Task: estimate the r2SCAN+rVV10 with HSE06 band edges result for S vacancy in AuPS4 (P-1) (site 2i at 0.19 0.77 0.48, in the growth that favours it most) (remark: From another starting structure this defect rearranged the whole cell, so a lower form exists, its energies are upper limits, and its levels may be wrong).
Answer: defect formation energy of the 0 charge state for E_F at the valence band edge 1.41 eV, defect formation energy of the -1 charge state for E_F at the valence band edge 3.20 eV and defect formation energy of the -2 charge state for E_F at the valence band edge 5.38 eV

Task: estimate the r2SCAN result for La2In2Ge2O (I4/mmm) (on the lattice of La2Y2Ge2O).
Answer: bulk elastic modulus 54 GPa

Task: estimate the LDA result for CdZnGe2Sb4 (I-4).
Answer: frequency of the lowest Γ-point optical mode (negative values denote imaginary frequencies) 42.77 1/cm

Task: estimate the PET-OMat-S (machine-learned potential) result for Ga7P2Bi2Sb3 (R3m).
Answer: single-crystal elastic constant C44 24.05 GPa, ν_VRH 0.259, polycrystalline longitudinal sound velocity 3.781 km s⁻¹, transverse elastic wave velocity in the polycrystal 2.157 km s⁻¹ and θ_D from the mean sound velocity 234.2 K

Task: estimate the r2SCAN result for CaGaF5 (C2/c).
Answer: vibrational free energy at 50 K 52 meV atom⁻¹, vibrational free energy at 100 K 50 meV atom⁻¹, vibrational free energy at 200 K 37 meV atom⁻¹, vibrational free energy at 298 K 16 meV atom⁻¹, vibrational free energy at 600 K -87 meV atom⁻¹ and vibrational free energy at 1000 K -280 meV atom⁻¹

Task: estimate the HSE06 result for Zr_V in L10 VRh (1 in 16).
Answer: substitution energy -0.73 eV

Q: What does r2SCAN+rVV10 give for C2/c Pd5B2(100) on P42/m La2Pd2O5(110)?
A: The shortest nearest-neighbor distance across the interface is 1.37 Å and the interface dipole potential step ΔV is 2.27 eV.

Q: What does r2SCAN give for Sr2Cu4Sb3As (P-4m2)?
A: The interband imaginary permittivity ε″ at 0.5 eV is 58, the interband imaginary permittivity ε″ at 0.75 eV is 27, the interband imaginary permittivity ε″ at 1 eV is 13, the interband imaginary permittivity ε″ at 1.25 eV is 6.8, the interband imaginary permittivity ε″ at 1.5 eV is 4.7 and the interband imaginary permittivity ε″ at 2 eV is 5.0.

Q: What does r2SCAN+rVV10 with HSE06 band edges give for V_Br in Ba3InSe4Br (I4/mcm)?
A: The (+1/-1) CTL above the VBM is 1.95 eV and the (+1/-1) CTL below the CBM is 1.20 eV.

Task: estimate the r2SCAN result for Li7Cu (Cmmm).
Answer: ΔE_f 0.03 eV atom⁻¹

Q: What does r2SCAN shifted to the HSE06 gap give for YCuMgSe3 (P21/m)?
A: The refractive index in the long-wavelength limit is 2.70, the ion-clamped dielectric constant is 7.31, the real refractive index (589 nm) is 2.99, the birefringence in the long-wavelength limit is 0.158, the birefringence value (Δn) at λ = 589 nm is 0.200 and the direct absorption edge (α = 1 μm⁻¹) is 2.10 eV.

Q: What does r2SCAN give for NbMnCo (Imma)?
A: The real relative permittivity (n² − k²) at 633 nm is 2.7 and the imaginary part of the relative permittivity at 633 nm is 31.